DFT results

[r2SCAN+D3(BJ)] MgHg4S4Se (R3m): unit cell volume (hexagonal axes) = 769.2 Å³, number of atoms in the cell = 30
[PET-OMat-S (machine-learned potential)] MgZnCdSeTe2 (C2): unit cell volume (24 atoms) = 742.5 Å³
[PBE] SnZr3Ge4 (P3m1): unit cell volume = 437.5 Å³, number of formula units Z = 2, volume per atom = 27.34 Å³
[SevenNet-l3i5 (machine-learned potential)] Sr2PbSnO6 (P4/mmm): unit cell volume (10 atoms) = 148.7 Å³, volume per atom = 14.87 Å³
[PBEsol] NiS (nickel(II) sulfide) (P4_2/mmc): unit cell volume (Z = 2) = 61.12 Å³
[r2SCAN+rVV10] Li2Ca(CO3)2·2H2O (P21/c): unit cell volume = 312.1 Å³, number of formula units Z = 2
[r2SCAN] Na2Sr(CO3)2 (P1): unit cell volume = 143.7 Å³, number of atoms in the cell = 11
[r2SCAN] Ru2Pd (P-3m1): unit cell volume = 83.82 Å³, number of atoms in the cell = 6, volume per atom = 13.97 Å³
[BLYP] spinel CdIn2O4 (Fd-3m): unit cell volume (Z = 8) = 836.6 Å³
[r2SCAN] Ca5ZnGa4 (P4/mmm): unit cell volume (10 atoms) = 243.2 Å³, volume per atom = 24.32 Å³
[PBEsol] Mg3CuO4 (Cm): unit cell volume (32 atoms) = 350.4 Å³
[r2SCAN] Ba4BiI5 (Immm): unit cell volume (20 atoms) = 995.3 Å³
[PBE] CaSb2 (calcium diantimonide) (P2_1/m): unit cell volume (Z = 2) = 172.7 Å³
[TPSS] Ba3GaO (Pm-3m): unit cell volume = 159.1 Å³, number of atoms in the cell = 5
[r2SCAN] Sc4HfN5 (I4/mmm): unit cell volume (Z = 2) = 227.8 Å³
[r2SCAN+rVV10] Y4Bi2O (I4/mmm): unit cell volume (Z = 2) = 352.0 Å³